DFT results

Q: What does HSE06 give for the (0001) surface of LiNbO3-type ZnSnO3 (R3c) (ending in half a plane of Sn over 3 O, from the bulk band edges)?
A: The surface ionization potential is 8.5 eV.

Task: estimate the HSE06 result for the (011̄5) surface plane of rhombohedral copper chromium oxide (CuCrO₂) (R3̄m, #166) (terminated by a half layer of Cu, with CrO₂ beneath, from the bulk band edges).
Answer: surface ionization potential 5.3 eV

Q: What does r2SCAN+rVV10 give for the (130) surface of YMgInTe3 (Cmcm) (ending in Mg over In, from the bulk band edges)?
A: The surface ionization potential is 4.6 eV.

Task: estimate the PBEsol result for the (110) surface plane of tetragonal barium copper arsenide (BaCuAs) (I4₁md, #109) (film thickness 7.8 Å).
Answer: surface ionization potential 3.4 eV

Task: estimate the HSE06 result for the (011) surface plane of orthorhombic AlBeNa₃O₈Si₂ (P2₁2₁2, #18) (terminated by 2 O, with Be beneath, from the bulk band edges).
Answer: surface ionization potential 7.8 eV

Q: What does r2SCAN give for the (101) surface plane of orthorhombic cesium chromium oxide (Cs₂CrO₄) (Pnma, #62) (O-terminated, with O beneath, from the bulk band edges)?
A: The surface ionization potential is 6.6 eV.

Task: estimate the HSE06 result for the (0001) surface plane of rhombohedral barium zirconium oxide (Ba₂Zr₇O₁₆) (R3̄, #148) (terminated by 3 O, with 3 Zr beneath, from the bulk band edges).
Answer: surface ionization potential 7.4 eV

Q: What does r2SCAN+rVV10 give for the (101̄1) surface plane of trigonal SSr₃Te₂ (P3̄m1, #164) (terminated by a half layer of S, with Sr beneath, from the bulk band edges)?
A: The surface ionization potential is 4.8 eV.

Q: What does r2SCAN give for the (010) surface plane of monoclinic Br₂CsFSn (P2₁/m, #11) (film thickness 10.9 Å)?
A: The surface ionization potential is 5.2 eV.

Task: estimate the HSE06 result for the (010) surface plane of CaGeO₃ perovskite (Pnma, #62) (O-terminated, with Ge beneath, from the bulk band edges).
Answer: surface ionization potential 8.2 eV

Task: estimate the HSE06 result for the (010) surface plane of orthorhombic potassium silver tantalum sulfide (K₂AgTaS₄) (Fddd, #70) (terminated by 2 S, with K₂AgTa beneath, from the bulk band edges).
Answer: surface ionization potential 6.2 eV

Q: What does r2SCAN give for the (001) surface of NbO(AsO4) (P4/n)?
A: The surface ionization potential is 9.3 eV.

Q: What does LDA give for the (100) surface plane of monoclinic Pb₂SeSn₂Te₃ (C2/m, #12) (film thickness 21.8 Å)?
A: The surface ionization potential is 4.9 eV.